Computed values

r2SCAN gives Pd$_{3}$Au$_{2}$Zn$_{4}$ [No. 12] a Drude plasma energy ħΩ_p of 7.01 eV, a v$_{F}$,rms of 10.3 ×10⁵ m/s, an interconnect figure of merit ρλ of 10.7 ×10⁻¹⁶ Ω m², a lowest plasma frequency ω$_{p}$ of 6.26 eV, a plasma frequency along the direction where it is highest of 7.74 eV and a product of resistivity and electron mean free path along the most favourable axis of 9.02 ×10⁻¹⁶ Ω m².
r2SCAN predicts that CuAg$_{5}$Au$_{2}$ [No. 55] has an unscreened Drude plasma energy of 8.09 eV, a minimum unscreened ħω_p over polarizations of 7.87 eV, a −ε$_{1}$/ε$_{2}$ at 633 nm of 6.4, a solar energy absorption of an opaque layer of 15 %, a luminous transmittance T$_{lum}$ for a 10 nm thin film of 57 % and a width of the energy range where the principal components of Re ε differ in sign of 0.00 eV.